First-principles data

C5H4N2S2 (P21/m)
functional: r2SCAN+D3(BJ)
mean first-shell distance at the S site: 1.683 Å